Simulation summary

PET-OMat-S (machine-learned potential) predicts that Ag2MnPbSe4 (I-42m, #121) has an atomic volume of 28 Å3/atom.
r2SCAN gives Y2Bi2O7 (P21) a b-axis hole effective mass of 7.4 m0, an effective hole mass along a direction 2° from the a axis of 12 m0 and a hole eff. mass (2° from ab-plane normal) of 23 m0.
HSE06 gives LaZnSi (P-6m2, #187) ((0001) plane strained biaxially by +1%) an atomic volume of 23 Å3/atom.
r2SCAN predicts that SrRuN3 (P2/m, #10) (at T = 600 K) (remark: metallic, and in good metals electrons carry most of the heat; the lattice part leaves out scattering by electrons, so may be too high) has a single-grain lattice thermal conductivity κ_l (a axis, 100 nm grain) of 1.9 W m-1 K-1, a lattice thermal conductivity κ_L of an individual 100 nm crystallite along the b axis of 0.92 W m-1 K-1 and an intragrain lattice thermal conductivity along c for a grain size of 100 nm of 1.8 W m-1 K-1.
r2SCAN gives Zr3Ni4Sb2As2 (I-42m, #121) (at T = 600 K) a 50% quantile of the κ_L-weighted phonon frequency distribution for a 100 nm grain size of 73 cm⁻¹ and a 90% quantile of the κ_L-weighted phonon frequency distribution for a 100 nm grain size of 171 cm⁻¹.
PBEsol predicts that CSi3 (P-6m2, #187) has a frequency of the lowest Γ-point optical mode (negative values denote imaginary frequencies) of 67.25 cm⁻¹.
HSE06 gives CdHgS2 (R3m) (at 4.5 GPa) a volumetric strain of -6.311 %.
r2SCAN+rVV10 shifted to the HSE06 gap gives RbBiPo2 (R-3m, #166) a n(E ⊥ c) at 589 nm of 4.73 and a refractive index along the c axis at 589 nm of 4.39.